Computed values

NH4PBr4 (C2/m, No. 12) was studied in r2SCAN+D4, where its total magnetic moment equals 0.00 μB per formula unit. Within r2SCAN, Mo3BN5 (P1, No. 1) is found to have a magnetic moment per formula unit of 0.11 μB. Within r2SCAN, La5Mg4In4 (I4/m) is found to have a magnetic moment per formula unit of 2.54 μB. Li5V2Fe5O12 (C2, No. 5) was studied in PBE+U (remark: another spin order may be lower), where its magnetic moment per formula unit equals 9.00 μB. Ca2HfF8 (C2/m) was studied in r2SCAN+rVV10, where its magnetic moment equals 0.00 μB/formula unit. AlNiO3 (R3c, No. 161) was studied in r2SCAN (remark: another spin order may be lower), where its total spin moment equals 1.0 μB per formula unit. TiHfZn4 (F-43m, No. 216) was studied in PBEsol, where its total magnetic moment equals 1.92 μB/formula unit. Within r2SCAN+rVV10, MgHg3Se4 (P-43m) is found to have a total magnetic moment per formula unit of 0.00 μB.